Calculated properties

Task: estimate the r²SCAN+U result for triclinic Mn₂TiO₆ (P1).
Answer: cell volume (27 atoms) 275.1 Å³

Q: What does DFT-PBEsol give for cubic SnSe (Pm3̄m)?
A: The cell volume V is 46.70 Å³ and the number of atoms in the cell is 2.

Q: What does PET-OMAD-S (machine-learned potential) give for tetragonal MgLa₂Li₃Al₄ (P4̄m2)?
A: The conventional cell volume (Z = 1) is 213.5 Å³ and the volume per atom is 21.35 Å³.

Q: What does DFT (r2SCAN) give for monoclinic RbAgBiF₅ (C2/c)?
A: The volume of the unit cell is 634.2 Å³ and the number of formula units Z is 4.

Task: estimate the r²SCAN+rVV10 result for Ba3SnS4 (Pm-3m).
Answer: cell volume V (Z = 1) 245.8 Å³ and volume per atom 30.72 Å³

Q: What does PET-OMat-S (machine-learned potential) give for Heusler MnCo2Sb (Fm-3m)?
A: The cell volume (16 atoms) is 216.6 Å³.

Q: What does DFT (r2SCAN) give for orthorhombic HfFeSi₂ (Immm)?
A: The cell volume is 670.1 Å³, the number of formula units Z is 12 and the volume per atom is 13.96 Å³.

Task: estimate the DFT-PBEsol result for hexagonal ScZrNi₄Al₂ (P6̄m2).
Answer: unit cell volume 113.5 Å³, number of formula units Z 1 and volume per atom 14.19 Å³

Task: estimate the DFT (r2SCAN) result for trigonal Mg₃Au₂Sn (P3̄m1).
Answer: volume of the conventional unit cell (Z = 1) 115.4 Å³ and volume per atom 19.24 Å³

Q: What does DFT (r2SCAN) give for monoclinic TbPt₃Ge₄ (C2/m)?
A: The volume of the unit cell (32 atoms) is 574.1 Å³ and the volume per atom is 17.94 Å³.

Q: What does DFT-PBEsol give for orthorhombic NbNiB₂ (Pnma)?
A: The volume of the unit cell is 151.1 Å³ and the number of atoms in the cell is 16.

Task: estimate the r²SCAN+rVV10 result for NaGaTe2 (I4/mcm).
Answer: cell volume 452.6 Å³, number of atoms in the cell 16 and volume per atom 28.29 Å³